Au2 Ba3 P4 Zn2 (space group P$\bar{3}$m1) (-3% biaxial strain in the (0001) plane, other dimensions held) was studied in DFT (PBEsol), where its mean density of states in a window of roughly ±0.4 eV centred on E$_{F}$ equals 0.218 states/eV per atom and its half-trace of the in-plane stress tensor (compression negative) equals -5.634 GPa.
Neutral V$_{Mn}$ in half-Heusler NiMnSb (24-atom cell) was studied in r2SCAN meta-GGA, where its mean density of states in a window of roughly ±0.4 eV centred on E$_{F}$ equals 0.427 states/eV per atom, its spin polarization around the Fermi energy equals 23.40 %, its total spin moment per cell equals 27.34 μB and its largest single-site spin moment (m$_{max}$) equals 3.939 μB.
trigonal V2Pt2Se5Te3 (space group P3m1, no. 156) (using the Ta2Pt2Se5Te3 cell parameters) was studied in rVV10+SOC (remark: doubtful: the average over energy may be far from the value at the Fermi level itself, and can even change the other way), where its mean density of states in a window of roughly ±0.4 eV centred on E$_{F}$ equals 0.589 states/eV per atom.
ordered Ta$_{2}$Mo$_{0.5}$W$_{0.5}$ (space group Cmmm) was studied in HSE06 hybrid DFT, where its mean density of states in a window of roughly ±0.4 eV centred on E$_{F}$ equals 0.770 states/eV per atom, its highest Gamma-point phonon wavenumber of the calculated cell equals 225.9 cm⁻¹ and its mixing enthalpy with respect to Cmmm Ta$_{5}$W and Cmmm Mo$_{5}$W equals -30.34 meV atom⁻¹.
Mg1 Rh1 Zr1 (space group Pnma) was studied in r²SCAN+rVV10, where its mean density of states in a window of roughly ±0.4 eV centred on E$_{F}$ equals 0.592 states/eV per atom.
ordered Co$_{3}$Al$_{0.5}$Ga$_{0.5}$Si$_{2}$ (space group P6/mmm) was studied in HISS, where its mean density of states in a window of roughly ±0.4 eV centred on E$_{F}$ equals 0.172 states/eV per atom and its largest single-site spin moment (m$_{max}$) equals 1.219 μB.
Within DFT (PBEsol), Ni10 Sb1 Sn1 (space group C2/m) is found to have a mean density of states in a window of roughly ±0.4 eV centred on E$_{F}$ of 1.381 states/eV per atom, a G$_{Hill}$ of 74.64 GPa, an E$_{VRH}$ of 199.6 GPa, a highest Gamma-point phonon wavenumber of the calculated cell of 288.3 cm⁻¹, a mixing enthalpy with respect to Cmmm Ni$_{5}$Sb and Cmmm Ni$_{5}$Sn of -0.459 meV atom⁻¹ and a ν$_{VRH}$ of 0.337.
Within r2SCAN meta-GGA, Al2 Cu2 Pt1 Ru3 (space group Fmmm) is found to have a mean density of states in a window of roughly ±0.4 eV centred on E$_{F}$ of 0.800 states/eV per atom.
Within r2SCAN meta-GGA, beta′-NbRu is found to have a mean density of states in a window of roughly ±0.4 eV centred on E$_{F}$ of 1.064 states/eV per atom.
Within BEEF-vdW, Ag2 C3 S3 (space group P$\bar{1}$) is found to have a mean density of states in a window of roughly ±0.4 eV centred on E$_{F}$ of 0.204 states/eV per atom.
Within r²SCAN+SOC, Zr$_{Hf}$ in Al1 Hf1 Ir2 Sr1 (space group I$\bar{4}$m2) (1 in 5) is found to have a mean density of states in a window of roughly ±0.4 eV centred on E$_{F}$ of 0.501 states/eV per atom.
ordered MoReS$_{2.5}$Te$_{0.5}$Se (space group Pm) was studied in vdW-DF2, where its mean density of states in a window of roughly ±0.4 eV centred on E$_{F}$ equals 0.450 states/eV per atom.